First-principles data

formula	space group	theory	result
Ca3 Mn2 O6	I4/mmm	r2SCAN with spin–orbit coupling	anisotropy constant K 1.30 MJ/m³; magnetic anisotropy ΔE 0.54 meV per magnetic atom
Cr2RuRh	Cm	r2SCAN with spin–orbit coupling	anisotropy constant K 1.10 MJ/m³
Fe1 Hf1 Ru1 Zr1	F-43m	r2SCAN with spin–orbit coupling	anisotropy constant K 0.46 MJ/m³; magnetic anisotropy ΔE 0.19 meV per magnetic atom
Rh1 Si1 V1	Pnma	r2SCAN with spin–orbit coupling	anisotropy constant K 0.52 MJ/m³; magnetic anisotropy ΔE 0.13 meV per magnetic atom
KY2MnO5	Immm	r2SCAN with spin–orbit coupling	anisotropy constant K 0.18 MJ/m³; magnetic anisotropy ΔE 0.14 meV per magnetic atom
MnPtZn2	I4/mmm	r2SCAN with spin–orbit coupling	anisotropy constant K 4.17 MJ/m³; magnetic anisotropy ΔE 1.5 meV per magnetic atom
AgCrF4	Cmmm	r2SCAN with spin–orbit coupling	anisotropy constant K 0.10 MJ/m³; magnetic anisotropy ΔE 0.054 meV per magnetic atom; magnetic anisotropy field HK 0.62 T; magnetic hardness parameter κ 0.87; BH_max limit 34 kJ/m³; spin magnetization 0.41 T
As1 Fe1 S1	Pmn2_1	r2SCAN with spin–orbit coupling	anisotropy constant K 0.24 MJ/m³; magnetic anisotropy ΔE 0.065 meV per magnetic atom